At the DFT-r2SCAN level, the Ca₂Ag₅(010) surface in Ibam shows a surface energy γ of 0.73 J/m2.

According to DFT-r2SCAN, the Ag₂MgSnS₄(001) surface in P-42m (a half layer of Ag termination above 2 S) has a surface energy γ of 0.31 J/m2.

At the PET-OMat-S (machine-learned potential) level, the VPd₅(010) surface in Cmmm (17.1 Å thick layer) shows a surface energy γ of 1.42 J/m2.

At the r2SCAN+rVV10 level, the Hf₄NbTe₂(001) surface in I4/mmm shows a surface energy γ of 0.23 J/m2.

According to DFT-r2SCAN, the Ca₂Zn₃Si(111) surface in Fmmm (2 Zn termination above 2 Ca) has a surface energy γ of 0.90 J/m2.

According to DFT-r2SCAN, the Ba₂Cu₂ThS₅(100) surface in C2/m has a surface energy γ of 0.53 J/m2.

According to r2SCAN+U, a (201)-oriented surface of Mg₂FeO₂(BO₃) in Pbam (remark: may be polar) has a surface energy γ of 1.31 J/m2.

At the r2SCAN+rVV10 level, the BeAl₂SiN₄(101) surface in I-42m shows a surface energy γ of 3.28 J/m2.

At the DFT-r2SCAN level, the (201) surface of BiTeF in P4/nmm (remark: perhaps lowered by a distortion) shows a surface energy γ of 0.10 J/m2.

According to WC, the BaPtNiAl₅(100) surface in Imm2 (4.1 Å thick layer) (remark: doubtful: it includes the strain energy of another functional's geometry) has a surface energy γ of 1.37 J/m2.

According to DFT-r2SCAN, the D022 VPd₃(114) surface in I4/mmm has a surface energy γ of 1.89 J/m2.

At the r2SCAN+rVV10 level, the BaAg₂SnS₄(010) surface in I222 shows a surface energy γ of 0.44 J/m2.

According to r2SCAN+rVV10, the YAgSn₂Se₄(001) surface in P2/m (a half layer of Sn termination above 2 Se) has a surface energy γ of 0.34 J/m2.

At the r2SCAN+U level, the NiGeTeO₆(210) surface in P4₂nm (remark: may be polar) shows a surface energy γ of 1.44 J/m2.

According to r2SCAN+rVV10, the HgPt₂Te₃(0001) surface in P-3m1 has a surface energy γ of 0.39 J/m2.

At the r2SCAN+rVV10 level, the BiMo₃Te₃(103) surface in Imma shows a surface energy γ of 0.26 J/m2.